DFT (PBEsol) predicts that CoRuP2 in P2_1/m has an electronic density of states near the Fermi level (within about 0.2 eV) of 0.399 states/eV per atom. DFT (PBEsol) predicts that Sn2Si7C in R3m has an electronic density of states near the Fermi level (within about 0.2 eV) of 0.119 states/eV per atom. hybrid DFT (HSE06) predicts that CaRh4P3 in P4/mmm has an electronic density of states near the Fermi level (within about 0.2 eV) of 0.264 states/eV per atom. hybrid DFT (HSE06) predicts that Ti4AlAsN2 in P-6m2 has an electronic density of states near the Fermi level (within about 0.2 eV) of 0.333 states/eV per atom. LDA (VWN) gives WPd4 in I4/mmm (remark: doubtful) an electronic density of states near the Fermi level (within about 0.2 eV) of 1.019 states/eV per atom. DFT (LDA) gives Ti2Mo2C3 in C2/m (+2.25% biaxial strain in the (001) plane, other dimensions held) an electronic density of states near the Fermi level (within about 0.2 eV) of 0.426 states/eV per atom. DFT (r2SCAN) gives Nb2CrAg in P4/mmm an electronic density of states near the Fermi level (within about 0.2 eV) of 0.939 states/eV per atom and a mean Fermi speed of 2.882 10⁵ m/s. hybrid DFT (HSE06) predicts that Ag4InSn2Sb in I4/mmm has an electronic density of states near the Fermi level (within about 0.2 eV) of 0.436 states/eV per atom.